DFT results

Task: estimate the HSE06 result for the (N_{O} + Ga_{In}) complex in bixbyite In2O3 (space group Ia-3, No. 206) (remark: the host may rearrange around Ga_In–N_O(+4)).
Answer: total spin moment for q = +4 1 μB